- S₅SnTb₂ (Pbam): hybrid DFT (HSE06) Seebeck coefficient S of the undoped material at 600 K -551 μV/K, Seebeck coefficient S of the undoped material at 900 K -428 μV/K